With r²SCAN+rVV10, we obtain for C9H4CoN2O4 [P21/c, monoclinic] an energy above the convex hull of 174 meV atom⁻¹, a cohesive energy of the solid of 5.65 eV atom⁻¹ and a calculated density of 2.27 g/cm³.
With r²SCAN, we obtain for DyF8NaSr2 [I-4m2, tetragonal] (remark: 4f levels left out) an energy above the convex hull of 25 meV atom⁻¹ and a calculated density of 4.83 g/cm³.
With r²SCAN, we obtain for IrLi2O6Pb [R3, rhombohedral] an energy above the convex hull of 63 meV atom⁻¹, a cohesive energy of the solid of 4.25 eV atom⁻¹, a calculated density of 7.83 g/cm³ and a DFT+SOC formation energy of -1.216 eV atom⁻¹.
With r²SCAN, we obtain for Cu2AuF6 [C2/c] an energy above the convex hull of 116 meV atom⁻¹, a cohesive energy of the solid of 3.29 eV atom⁻¹, a calculated density of 5.72 g/cm³ and a DFT+SOC formation energy of -1.463 eV atom⁻¹.
Calculations on Cs4Se4U [I-42m, tetragonal] with r²SCAN+rVV10 yield an energy above the convex hull of 72 meV atom⁻¹, a cohesive energy of the solid of 3.62 eV atom⁻¹, a calculated density of 4.58 g/cm³ and a DFT+SOC formation energy of -1.409 eV atom⁻¹.
Calculations on O12Ru2Yb5 [C2/m, monoclinic] with r²SCAN yield an energy above the convex hull of 0.0 meV atom⁻¹, a cohesive energy of the solid of 5.71 eV atom⁻¹, a calculated density of 8.75 g/cm³ and a DFT+SOC formation energy of -2.752 eV atom⁻¹.
With r²SCAN, we obtain for La3O6Pd [R-3, rhombohedral] an energy above the convex hull of 93 meV atom⁻¹, a cohesive energy of the solid of 6.15 eV atom⁻¹ and a calculated density of 6.63 g/cm³.
With r²SCAN, we obtain for La2NbO6Yb [P21/c, monoclinic] an energy above the convex hull of 68 meV atom⁻¹, a cohesive energy of the solid of 6.71 eV atom⁻¹, a calculated density of 7.50 g/cm³ and a DFT+SOC formation energy of -3.377 eV atom⁻¹.
Calculations on Cl8HfKNa2 [P2/m, monoclinic] with r²SCAN+rVV10 yield an energy above the convex hull of 86 meV atom⁻¹, a cohesive energy of the solid of 3.68 eV atom⁻¹, a calculated density of 2.81 g/cm³ and a DFT+SOC formation energy of -1.984 eV atom⁻¹.
With r²SCAN, we obtain for LaN3Ta [P21/c, monoclinic] an energy above the convex hull of 59 meV atom⁻¹, a cohesive energy of the solid of 6.62 eV atom⁻¹, a calculated density of 8.79 g/cm³ and a DFT+SOC formation energy of -1.371 eV atom⁻¹.
Calculations on AcBaMnN4 [P21/m, monoclinic] with r²SCAN yield an energy above the convex hull of 51 meV atom⁻¹, a cohesive energy of the solid of 4.88 eV atom⁻¹, a calculated density of 6.38 g/cm³ and a DFT+SOC formation energy of -0.889 eV atom⁻¹.
With r²SCAN+U, we obtain for Cl6CsFePu [C2, monoclinic] an energy above the convex hull of 40 meV atom⁻¹ and a calculated density of 3.41 g/cm³.